- Nb₂FeIn intermetallic (P4/mmm): r2SCAN meta-GGA ⟨μ_spin(Fe)⟩ including induced moments 1.56 μ_B
- Cu2SiTe3 (Cmc21), temperature: 300: Boltzmann equation in PET-MAD, on a structure that the potential relaxed and DFT didn't average lattice thermal conductivity at 300 K from the Boltzmann transport equation with a machine-learned potential 6.10 W m-1 K-1, highest principal lattice thermal conductivity at 300 K from the Peierls–Boltzmann equation with a machine-learned force field 6.79 W m-1 K-1, MLIP-BTE phonon thermal conductivity at 300 K, minimised over all directions 5.58 W m-1 K-1, max-to-min anisotropy ratio of the phonon thermal conductivity at 300 K from BTE calculations with a machine-learned force field 1.22, average isotopically pure lattice thermal conductivity at 300 K (BTE, machine-learning potential) 6.22 W m-1 K-1, average phonon broadening relative to mode frequency at 300 K from the BTE with a machine-learning force field 1.35 %
- Rh₄SbAs₃ (Pm): HSE06 hybrid DFT theoretical band gap 0.00 eV
- 2H-WS2 (P63/mmc): r²SCAN+SOC (remark: The undoped crystal's own electrons and holes change the coefficient by 10 μV/K or more up to 10¹⁸ per cm³ at 900 K, and the second set's often at heavier doping and lower temperature too. Those values hang on the gap, and on giving electrons and holes the same relaxation time. r2SCAN usually makes a gap too narrow. HSE06 gives these bands a gap of 1.51 eV) intrinsic Seebeck coefficient at 900 K -69 μV K⁻¹
- Ge₈Bi₂AsP₃ (Pm), at the lattice parameters of Sn₈Bi₂AsP₃: HSE06 hybrid DFT near-Fermi-level density of states (DOS, window half-width ≈ 0.4 eV) 0.287 states/eV per atom
- silver americium selenide Ag₃AmSe₃ (R3̄): r2SCAN meta-GGA D(EF) 0.45 per eV per atom
- K₃LuGe₂O₇ (P6₃/mmc): r2SCAN meta-GGA electron band mass 0.51 m0
- TaSi₂/Si(001), with La segregated at the interface: r²SCAN with HSE06 band edges (remark: this method failed its lab check) electron barrier height 0.24 eV, hole barrier height 0.88 eV